1. SnAlV6 in Pm-3, No. 200: r2SCAN meta-GGA interband ε2 (0.5 eV) 60, interband ε2 (0.75 eV) 50, interband ε2 (1 eV) 41, interband ε2 (1.25 eV) 34, interband ε2 (1.5 eV) 27, interband ε2 (2 eV) 27
2. SnAlPt2 in P2_1/m, No. 11: r2SCAN meta-GGA interband ε2 (3 eV) 11, interband ε2 (5 eV) 8.8